crystal & space group & expt. & functional & remark & formation energy [eV/atom] \\
\hline
Mg2AlIn3O8 & R-3m & - & LDA & doubtful: it includes the strain energy of another functional's geometry & -2.48 \\
hafnium palladium copper phosphide (Hf$_4$PdCuP$_2$) & Pm & - & r2SCAN & - & -0.91 \\
Ba2Y2Sn2O & I4/mmm & - & WC & doubtful: it includes the strain energy of another functional's geometry & -1.46 \\
intermetallic Nd$_5$Ga$_2$ & C2/c & - & r2SCAN & - & -0.38 \\
CaAcAsTe & R3m & - & r2SCAN+rVV10 & - & -1.80 \\
Mn5O8 & C2/m & - & HSE06 & - & -1.81 \\
PbHg4S3Se2 & I4mm & - & WC & doubtful: it includes the strain energy of another functional's geometry & -0.29 \\
niobium vanadium cobalt nitride (Nb$_2$V$_4$Co$_3$N$_3$) & C2/c & - & r2SCAN & - & -0.73 \\
strontium nitride (Sr$_5$N$_3$) & C2/m & - & r2SCAN+rVV10 & - & -0.68 \\
CsAmSe2 & R-3m & - & r2SCAN+rVV10 & - & -1.77 \\
monoclinic CuBa$_2$TeO$_6$ & C2/m & - & vdW-DF2 & it relaxed far from the starting structure & -1.98 \\
intermetallic LaNiIn$_3$ & I4mm & - & r2SCAN & - & -0.51 \\
K2RhBr5 & Cmcm & - & r2SCAN+rVV10 & - & -1.23 \\
GaSiP & R3m & - & LDA & doubtful: it includes the strain energy of another functional's geometry & -0.25 \\
Ba$_2$YSbO$_6$ & R$\bar{3}$ & - & LDA & - & -3.12 \\
stibnite Sb2S3 & Pnma & formation enthalpy -36 kcal/mol, or -0.312 eV/atom (298 K) & r2SCAN+rVV10 & - & -0.39 \\